Within MACE-MPA-0 (machine-learned potential), Li₂Ga₂SiGe₃O₁₂ in P1 is found to have a volume of the unit cell (20 atoms) of 226.5 Å³.